## 2H-NbSe₂
vdW-DF3-opt1 results
conventional cell volume: 130.5 Å³
number of formula units Z: 2